Computed values

- Mg8Hg4Ti8O11 in P-3m1: DFT-r2SCAN density ρ 6.70 g/cc, energy relative to competing phases 48 meV per atom, atomization energy per atom 4.80 eV atom⁻¹, electronic density of states at the Fermi level N(EF) 0.23 per eV per atom
- SnRu₆Y₁₂ in Im-3: DFT-r2SCAN density ρ 6.20 g/cc